Simulation summary

* (130) K10MgSc8GeS20 surface (P2/m): r2SCAN γ_surf 0.46 J/m^2
* (11-20) CrWCN surface (P3m1), slab thickness = 8.4 Å: PBEsol γ_surf 3.27 J/m^2
* (010) Cr4N surface (Fdd2), slab thickness = 9.2 Å: r2SCAN γ_surf 2.94 J/m^2
* (331) pyrochlore Bi2Os2O7 surface: PBEsol γ_surf 1.04 J/m^2
* (0001) Cu2Sn3 surface (R-3c), slab thickness = 5.2 Å: HISS (remark: doubtful: it includes the strain energy of another functional's geometry) γ_surf 0.66 J/m^2
* (10-11) UTaC2 surface (P6_3/mmc): r2SCAN γ_surf 2.34 J/m^2
* FeCo3Ni3B3 (P63mc), (10-10) surface: r2SCAN γ_surf 2.47 J/m^2
* (100) NaCu2VO4 surface (I-42m): r2SCAN+U+rVV10 γ_surf 0.83 J/m^2
* ZnMoO4 (P2/c), (120) surface: r2SCAN+rVV10 γ_surf 0.93 J/m^2
* (01-1) ordered W0.5Mo0.5O2 surface (P-1): r2SCAN γ_surf 1.54 J/m^2
* (0001) LiBaSb surface (P6_3/mmc), a half-occupied layer of Ba termination above LiSb: r2SCAN+rVV10 (remark: The ionisation energy lies outside the usual range, so it may be wrong) γ_surf 0.77 J/m^2
* (221) Nb3Al2 surface (P4/mbm): r2SCAN (remark: perhaps lowered by a distortion) γ_surf 2.47 J/m^2